We ran HSE06+BSE on YGe2TaO8 in I-4 and found that its binding energy of the lowest direct exciton is 0.786 eV, its energy of the lowest bright exciton is 4.416 eV and its refractive index at 589 nm with excitons is 2.198. When low-temperature orthorhombic NaCN in Pmmn is calculated with HSE06+BSE, the binding energy of the lowest direct exciton is 2.911 eV, the energy of the lowest bright exciton is 4.143 eV and the refractive index at 589 nm with excitons is 1.647. Experimentally, NaCN (Fm-3m) has a refractive index of 1.452 (at 589 nm, 298 K).